Computed values

crystal & symmetry & theory & remark & result \\
\hline
orthorhombic MoY₃O₇ & No. 20 & HSE06 & - & calculated minimum direct band gap 1.40 eV \\
triclinic C₂₀H₁₃N₃OS & No. 2 & r2SCAN+rVV10 & - & calculated minimum direct band gap 1.75 eV \\
trigonal CaAg₂C₂O₆ & No. 147 & r2SCAN+rVV10 & - & calculated minimum direct band gap 3.38 eV \\
cubic Ti₄Cd₃SrO₁₂ & No. 204 & HSE06 & - & calculated minimum direct band gap 3.60 eV; calculated fundamental gap including spin–orbit effects 3.59 eV \\
monoclinic SnCe₂Br₈ & No. 12 & HSE06 & - & calculated minimum direct band gap 3.32 eV \\
monoclinic C₄H₁₂N₆O₄S₂ & No. 15 & HSE06 & - & calculated minimum direct band gap 3.17 eV; calculated fundamental gap including spin–orbit effects 3.01 eV \\
monoclinic PbRuP₂O₈ & No. 12 & HSE06 & - & calculated minimum direct band gap 2.10 eV \\
monoclinic C₁₂H₈O₄ & No. 15 & r2SCAN+rVV10 & - & calculated minimum direct band gap 2.48 eV \\
Na3SrB5O10 & P-1 & HSE06 & - & calculated minimum direct band gap 6.53 eV; calculated fundamental gap including spin–orbit effects 6.42 eV \\
rhombohedral MnZn₄Se₅ & No. 160 & r2SCAN & - & calculated minimum direct band gap 1.86 eV \\
monoclinic YRbGeS₃ & No. 11 & r2SCAN+rVV10 & - & calculated minimum direct band gap 1.46 eV \\
monoclinic C₅H₁₁CoNO₇S & No. 4 & HSE06 & - & calculated minimum direct band gap 4.79 eV \\
Li3PrPm2Te6 & C2/m & HSE06 & 4f levels left out & calculated minimum direct band gap 2.02 eV; calculated fundamental gap including spin–orbit effects 1.08 eV; calculated lowest direct energy gap with spin–orbit effects 1.96 eV \\
rhombohedral YInB₂O₆ & No. 148 & HSE06 & - & calculated minimum direct band gap 6.36 eV; calculated fundamental gap including spin–orbit effects 5.90 eV \\
Ge3Te2Se & P-3m1 & HSE06 & - & calculated minimum direct band gap 0.42 eV; calculated fundamental gap including spin–orbit effects 0.27 eV \\
monoclinic LiNaCsSb & No. 11 & HSE06 & - & calculated minimum direct band gap 1.22 eV; calculated fundamental gap including spin–orbit effects 1.14 eV; calculated lowest direct energy gap with spin–orbit effects 1.14 eV \\